[r2SCANh] Ba2InPaO6 (barium indium protactinium oxide) (I4/m): unit cell volume (20 atoms) = 317.6 Å³, volume per atom = 15.88 Å³
[r2SCAN] AlMoO2(OH)2 (Fdd2): unit cell volume (Z = 8) = 523.5 Å³
[r2SCAN] ordered SnSe0.5Te0.5 (Pmmn): unit cell volume = 242.2 Å³, number of atoms in the cell = 8
[r2SCAN] Cr-Ru compound CrRu3 (P6_3/mmc): unit cell volume = 107.3 Å³, number of atoms in the cell = 8
[PBEsol+D3(BJ)] RbICl2 (P6_3/mmc): unit cell volume = 342.4 Å³, number of atoms in the cell = 8
[r2SCAN] Hf2Nb2B3 (hafnium niobium boride) (C2/m): unit cell volume = 205.8 Å³, number of formula units Z = 2, volume per atom = 14.70 Å³
[r2SCAN] ZnHgBiBF4 (C2): unit cell volume (Z = 4) = 709.1 Å³
[MACE-MPA-0 (machine-learned potential)] IrMoSe2Te2 (P2/m): unit cell volume = 132.8 Å³, number of atoms in the cell = 6
[PET-OMAD-S (machine-learned potential)] Li-Ru-In compound LiRuIn2 (Fm-3m): unit cell volume (16 atoms) = 265.7 Å³, volume per atom = 16.60 Å³
[MACE-MPA-0 (machine-learned potential)] ZrPt2Si3 (zirconium platinum silicide) (I4/mmm): unit cell volume = 397.7 Å³, number of atoms in the cell = 24
[r2SCAN] CaSiO3 (C2/c): unit cell volume = 499.6 Å³, number of formula units Z = 8
[PET-OMat-S (machine-learned potential)] beta-ZrSi (Cmcm): unit cell volume = 141.7 Å³, number of formula units Z = 4, volume per atom = 17.71 Å³
[r2SCAN+rVV10] HfZrSe2Te2 (P-3m1): unit cell volume = 167.7 Å³, number of formula units Z = 1, volume per atom = 27.96 Å³
[PBE+U] Rb3GdF6 (Fm-3m): unit cell volume (40 atoms) = 940.8 Å³
[r2SCAN] Hf-Ni-Pd compound HfNiPd (I4mm): unit cell volume = 92.34 Å³, number of atoms in the cell = 6, volume per atom = 15.39 Å³
[PET-MAD-S 1.6 (machine-learned potential)] Al4Ga2PNAs4 (Cm): unit cell volume = 478.9 Å³, number of atoms in the cell = 24
[HSE06] MgCd2ZnS4 (magnesium cadmium zinc sulfide) (R3m): unit cell volume (hexagonal axes) = 561.1 Å³, number of formula units Z = 3, volume per atom = 23.38 Å³
[r2SCAN] Ga7P2As2Sb3 (R3m): unit cell volume (hexagonal axes, 42 atoms) = 1032 Å³
[r2SCAN] CoCuGe2 (cobalt copper germanide) (Pmn2_1): unit cell volume (8 atoms) = 109.6 Å³
[PBEsol] Cr-Cu compound CrCu3 (Fm-3m) (remark: not the ground state): unit cell volume = 192.5 Å³, number of atoms in the cell = 16
[r2SCAN] LiBaAl2Si2 (lithium barium aluminum silicide) (P-3m1): unit cell volume = 127.9 Å³, number of atoms in the cell = 6
[r2SCAN] Al3C2 (P-3m1): unit cell volume (75 atoms) = 894.0 Å³, volume per atom = 11.92 Å³
[r2SCAN] Pt-Pd-Co compound PtPdCo4 (F-43m): unit cell volume = 298.0 Å³, number of formula units Z = 4
[r2SCAN] Hf-Zr-Nb compound Hf2ZrNb (P4/mmm): unit cell volume = 85.76 Å³, number of atoms in the cell = 4
[PBE] Ti-Co-Sn compound Ti4CoSn2 (I4/mcm): unit cell volume = 524.2 Å³, number of atoms in the cell = 28, volume per atom = 18.72 Å³
[PET-OMat-S (machine-learned potential)] Ga2SbP (P-4m2): unit cell volume = 101.0 Å³, number of formula units Z = 1, volume per atom = 25.24 Å³
[r2SCAN] In2ScGaO6 (P-6m2): unit cell volume = 121.6 Å³, number of formula units Z = 1
[r2SCAN+rVV10] CuNi4O5 (I4/m): unit cell volume (20 atoms) = 180.2 Å³
[SevenNet-l3i5 (machine-learned potential)] face-centered cubic Ti: unit cell volume = 69.32 Å³, number of atoms in the cell = 4, volume per atom = 17.33 Å³
[r2SCAN] Ta (Im-3m): unit cell volume (2 atoms) = 36.12 Å³, volume per atom = 18.06 Å³
[HSEsol] Cs2TlAgBr6 (cesium thallium silver bromide) (Fm-3m): unit cell volume = 1336 Å³, number of formula units Z = 4
[PBEsol] AlGa2InSb2As2 (Cm): unit cell volume = 431.2 Å³, number of atoms in the cell = 16